First-principles data

r2SCAN + spin-orbit coupling gives holes in SrSnS2 (space group P21/c) a maximum S²σ/τ at 300 K of 6.5 ×10¹⁰ W/(m K² s), a maximum S²σ/τ at 600 K of 18 ×10¹⁰ W/(m K² s) and a maximum S²σ/τ at 900 K of 31 ×10¹⁰ W/(m K² s).
r2SCAN + spin-orbit coupling gives electrons in Al6Ge5 (space group R-3c) (remark: The undoped crystal's own electrons and holes change the coefficient by 10 μV/K or more up to 10¹⁸ per cm³ at 600 K and up to 10¹⁹ at 900 K, and the second set's often at heavier doping and lower temperature too. Those values hang on the gap, and on giving electrons and holes the same relaxation time. r2SCAN usually makes a gap too narrow. HSE06 gives these bands a gap of 0.78 eV) a maximum S²σ/τ at 300 K of 33 ×10¹⁰ W/(m K² s), a maximum S²σ/τ at 600 K of 78 ×10¹⁰ W/(m K² s) and a maximum S²σ/τ at 900 K of 110 ×10¹⁰ W/(m K² s).